At the PBEsol level, GeLiMg4Pd4Sb3 (R3m) (wavelength: 633, thickness: 10) shows a CIE a* of -7, a CIELAB b* of -24, a chroma C* of 25, a solar absorptance of a flat surface of 40 %, a luminous transmittance in daylight (10 nm film) of 60 % and a width of the spectral range with hyperbolic behavior of 0.00 eV.